At the r2SCAN level, Sr3Pt8Ge (R3m) shows a states at the Fermi level of 0.56 per eV per atom.
According to r2SCAN, YbAc2Mg (Fm-3m) has a states at the Fermi level of 0.73 per eV per atom.